Q: What does r2SCAN+rVV10 give for Sr5As4 (space group Cmce) (at 300 K)?
A: The cutoff frequency for 50% of the phonon heat transport is 40 cm^-1 and the cutoff frequency for 90% of the phonon heat transport is 120 cm^-1.

Q: What does r²SCAN give for Pd₂CsF₅ (space group Imma) (temperature: 300 K)?
A: The cutoff frequency for 50% of the phonon heat transport is 36 cm^-1 and the cutoff frequency for 90% of the phonon heat transport is 259 cm^-1.

Q: What does r2SCAN+rVV10 give for cubic antiperovskite SnSr₃O (temperature: 600 K)?
A: The cutoff frequency for 50% of the phonon heat transport is 62 cm^-1 and the cutoff frequency for 90% of the phonon heat transport is 145 cm^-1.

Q: What does r²SCAN give for NbO₂ (space group P1̄) (temperature: 300 K)?
A: The cutoff frequency for 50% of the phonon heat transport is 76 cm^-1 and the cutoff frequency for 90% of the phonon heat transport is 194 cm^-1.